{"compound": "TaRuIrCu", "space_group": "No. 47", "method": "SOGGA", "conventional cell volume [Å³]": 55.52, "number of atoms in the cell": 4}
{"compound": "fcc Ti", "method": "PBEsol", "conventional cell volume (4 atoms) [Å³]": 66.34}
{"compound": "TaNbCo4Al6", "space_group": "No. 139", "method": "HSE06", "conventional cell volume [Å³]": 308.7, "number of formula units Z": 2}
{"compound": "NICl6", "space_group": "No. 113", "method": "SevenNet-l3i5+D3(BJ) (machine-learned potential)", "conventional cell volume [Å³]": 455.3, "number of formula units Z": 2}
{"compound": "FrTlCuF6", "space_group": "No. 74", "method": "r²SCAN", "conventional cell volume (Z = 4) [Å³]": 644.8}
{"compound": "Sn2Si3Ge3", "space_group": "No. 6", "method": "LDA", "conventional cell volume [Å³]": 188.2, "number of formula units Z": 1, "volume per atom [Å³]": 23.53}
{"compound": "tetragonal double perovskite Sr2CdWO6", "space_group": "I4/m", "method": "HSE06", "conventional cell volume (20 atoms) [Å³]": 272.4, "volume per atom [Å³]": 13.62}
{"compound": "TaNbSi", "space_group": "No. 69", "method": "r²SCAN", "conventional cell volume [Å³]": 387.7, "number of formula units Z": 8}
{"compound": "AgIn2Te3I", "space_group": "No. 8", "method": "PBEsol", "conventional cell volume (14 atoms) [Å³]": 499.2}
{"compound": "beta-Mg3As2", "space_group": "P-3m1", "method": "r²SCAN", "conventional cell volume [Å³]": 105.9, "number of atoms in the cell": 5, "volume per atom [Å³]": 21.17}
{"compound": "SiGe3", "space_group": "No. 63", "method": "PBEsol", "conventional cell volume [Å³]": 352.3, "number of formula units Z": 4}
{"compound": "Pb3Se2Te", "space_group": "No. 15", "method": "MACE-MPA-0 (machine-learned potential)", "conventional cell volume (24 atoms) [Å³]": 768.1}